First-principles data

crystal	symmetry	system	theory	calculated band gap [eV]	observed
CdCr2VO6 (cadmium chromium vanadium oxide)	#146	uniaxial strain ε = +1% along [11-20]	HSE06	2.30	-
copper(I) selenide (Cu2Se)	#12	-	HSE06	0.00	Cu2Se (phase not stated): band gap = 1.4 eV
ScFeTeO6	#102	-	r2SCAN+U	2.21	-
LaBaON	#26	-	HSE06	1.75	-
In2SSe2	#109	at 2 GPa	LMBJ	2.57	-
VCa2O4Cl	#57	-	HSE06	4.93	-
Rb3Am(PO4)2	P-3m1	-	HSE06	3.51	-
C28H32HgO9	#5	-	DD-r2SCANH	4.78	-